Simulation summary

benitoite-type KCaP3O9 was studied in r²SCAN, where its isochoric heat capacity (50 K) equals 53 J/(mol K), its isochoric heat capacity (100 K) equals 108 J/(mol K), its isochoric heat capacity (200 K) equals 182 J/(mol K), its isochoric heat capacity (298 K) equals 228 J/(mol K), its isochoric heat capacity (600 K) equals 300 J/(mol K) and its isochoric heat capacity (1000 K) equals 328 J/(mol K).

rutile-type VF2 was studied in r2SCAN+U, where its isochoric heat capacity (50 K) equals 9.3 J/(mol K), its isochoric heat capacity (100 K) equals 27.6 J/(mol K), its isochoric heat capacity (200 K) equals 51.9 J/(mol K), its isochoric heat capacity (298 K) equals 62.4 J/(mol K), its isochoric heat capacity (600 K) equals 71.4 J/(mol K) and its isochoric heat capacity (1000 K) equals 73.5 J/(mol K).

Within r²SCAN, ScCrN2 [R-3m] is found to have an isochoric heat capacity (50 K) of 2.8 J/(mol K), an isochoric heat capacity (100 K) of 18.8 J/(mol K), an isochoric heat capacity (200 K) of 52.4 J/(mol K), an isochoric heat capacity (298 K) of 71.6 J/(mol K), an isochoric heat capacity (600 K) of 91.2 J/(mol K) and an isochoric heat capacity (1000 K) of 96.4 J/(mol K).

Ca4Ta2O9 [P-3c1] was studied in r²SCAN, where its isochoric heat capacity (50 K) equals 39 J/(mol K), its isochoric heat capacity (100 K) equals 117 J/(mol K), its isochoric heat capacity (200 K) equals 232 J/(mol K), its isochoric heat capacity (298 K) equals 291 J/(mol K), its isochoric heat capacity (600 K) equals 350 J/(mol K) and its isochoric heat capacity (1000 K) equals 364 J/(mol K).

Sr2C3 [Fdd2] was studied in r²SCAN, where its isochoric heat capacity (50 K) equals 25.0 J/(mol K), its isochoric heat capacity (100 K) equals 53.5 J/(mol K), its isochoric heat capacity (200 K) equals 81.0 J/(mol K), its isochoric heat capacity (298 K) equals 93.5 J/(mol K), its isochoric heat capacity (600 K) equals 110.5 J/(mol K) and its isochoric heat capacity (1000 K) equals 118.0 J/(mol K).

GaCrGeO6 [P42nm] was studied in r2SCAN+U, where its isochoric heat capacity (50 K) equals 11.7 J/(mol K), its isochoric heat capacity (100 K) equals 48.6 J/(mol K), its isochoric heat capacity (200 K) equals 118.8 J/(mol K), its isochoric heat capacity (298 K) equals 160.2 J/(mol K), its isochoric heat capacity (600 K) equals 204.3 J/(mol K) and its isochoric heat capacity (1000 K) equals 216.9 J/(mol K).

Within r²SCAN, YBO2Se [Cmc21] is found to have an isochoric heat capacity (50 K) of 24.5 J/(mol K), an isochoric heat capacity (100 K) of 51.5 J/(mol K), an isochoric heat capacity (200 K) of 75.0 J/(mol K), an isochoric heat capacity (298 K) of 87.5 J/(mol K), an isochoric heat capacity (600 K) of 107.5 J/(mol K) and an isochoric heat capacity (1000 K) of 117.0 J/(mol K).

Li4Ta3NbO12 [R3] was studied in r²SCAN, where its isochoric heat capacity (50 K) equals 42 J/(mol K), its isochoric heat capacity (100 K) equals 136 J/(mol K), its isochoric heat capacity (200 K) equals 294 J/(mol K), its isochoric heat capacity (298 K) equals 376 J/(mol K), its isochoric heat capacity (600 K) equals 460 J/(mol K) and its isochoric heat capacity (1000 K) equals 484 J/(mol K).

K2ThTeO6 [Fm-3m] was studied in r²SCAN, where its isochoric heat capacity (50 K) equals 43 J/(mol K), its isochoric heat capacity (100 K) equals 105 J/(mol K), its isochoric heat capacity (200 K) equals 171 J/(mol K), its isochoric heat capacity (298 K) equals 203 J/(mol K), its isochoric heat capacity (600 K) equals 235 J/(mol K) and its isochoric heat capacity (1000 K) equals 244 J/(mol K).

K3GaO3 [C2/m] was studied in r²SCAN, where its isochoric heat capacity (50 K) equals 42.0 J/(mol K), its isochoric heat capacity (100 K) equals 90.3 J/(mol K), its isochoric heat capacity (200 K) equals 133.0 J/(mol K), its isochoric heat capacity (298 K) equals 150.5 J/(mol K), its isochoric heat capacity (600 K) equals 167.3 J/(mol K) and its isochoric heat capacity (1000 K) equals 172.2 J/(mol K).

Ag2NiCr3Se8 [R-3m] was studied in r²SCAN, where its isochoric heat capacity (50 K) equals 108 J/(mol K), its isochoric heat capacity (100 K) equals 227 J/(mol K), its isochoric heat capacity (200 K) equals 308 J/(mol K), its isochoric heat capacity (298 K) equals 329 J/(mol K), its isochoric heat capacity (600 K) equals 344 J/(mol K) and its isochoric heat capacity (1000 K) equals 347 J/(mol K).

Within r²SCAN, LiHoSe2 [R-3m] is found to have an isochoric heat capacity (50 K) of 34.8 J/(mol K), an isochoric heat capacity (100 K) of 71.2 J/(mol K), an isochoric heat capacity (200 K) of 91.2 J/(mol K), an isochoric heat capacity (298 K) of 95.6 J/(mol K), an isochoric heat capacity (600 K) of 98.8 J/(mol K) and an isochoric heat capacity (1000 K) of 99.2 J/(mol K).

Within r²SCAN, Mn3GeC [I4/mcm] is found to have an isochoric heat capacity (50 K) of 15.5 J/(mol K), an isochoric heat capacity (100 K) of 52.0 J/(mol K), an isochoric heat capacity (200 K) of 89.5 J/(mol K), an isochoric heat capacity (298 K) of 104.5 J/(mol K), an isochoric heat capacity (600 K) of 118.5 J/(mol K) and an isochoric heat capacity (1000 K) of 122.5 J/(mol K).

TiSnO3 [P21/m] was studied in r2SCAN+rVV10, where its isochoric heat capacity (50 K) equals 20.5 J/(mol K), its isochoric heat capacity (100 K) equals 45.5 J/(mol K), its isochoric heat capacity (200 K) equals 79.5 J/(mol K), its isochoric heat capacity (298 K) equals 97.5 J/(mol K), its isochoric heat capacity (600 K) equals 116.0 J/(mol K) and its isochoric heat capacity (1000 K) equals 121.5 J/(mol K).

BaTi4(PO4)6 [R-3] was studied in r²SCAN, where its isochoric heat capacity (50 K) equals 80 J/(mol K), its isochoric heat capacity (100 K) equals 220 J/(mol K), its isochoric heat capacity (200 K) equals 434 J/(mol K), its isochoric heat capacity (298 K) equals 564 J/(mol K), its isochoric heat capacity (600 K) equals 752 J/(mol K) and its isochoric heat capacity (1000 K) equals 822 J/(mol K).

Within r2SCAN+rVV10, SrCr4Se8 [R-3m] is found to have an isochoric heat capacity (50 K) of 104 J/(mol K), an isochoric heat capacity (100 K) of 214 J/(mol K), an isochoric heat capacity (200 K) of 289 J/(mol K), an isochoric heat capacity (298 K) of 307 J/(mol K), an isochoric heat capacity (600 K) of 320 J/(mol K) and an isochoric heat capacity (1000 K) of 322 J/(mol K).